According to DFT-PBEsol, cubic perovskite TlNiF3 (under biaxial strain of +1% in the (110) plane) has a net magnetic moment μ of 0.00 μ_B/atom. Experimentally, unstrained TlNiF3 (6H, P63/mmc) has a saturation moment per atom of 0.084 μB (77 K).
At the DFT-r2SCAN level, thorium protactinium gallium phosphide (Th2PaGa2P2) in R-3m (remark: the magnetic order is undecided) shows a net magnetic moment μ of 0.00 μ_B/atom.
At the DFT-r2SCAN level, MnCoPtNi in Pmmm (-1.5% biaxial strain in the (001) plane) shows a net magnetic moment μ of 1.70 μ_B/atom.
According to DFT-r2SCAN, the Cr-Al compound CrAl8 in I4/mmm has a net magnetic moment μ of 0.36 μ_B/atom.
According to DFT-r2SCAN, the Ti-Pd-Cu compound Ti2PdCu in I4/mmm has a net magnetic moment μ of 0.00 μ_B/atom.
At the DFT-r2SCAN level, gadolinium aluminum oxide (GdAlO3) in Imma shows a net magnetic moment μ of 0.00 μ_B/atom.
According to DFT-r2SCAN, rubidium cobalt niobium selenide (RbCoNbSe3) in P21/m has a net magnetic moment μ of 0.00 μ_B/atom.
According to DFT-r2SCAN, scandium aluminum nitride (Sc6Al2N) in Fm-3m (remark: the magnetic order is undecided) has a net magnetic moment μ of 0.09 μ_B/atom.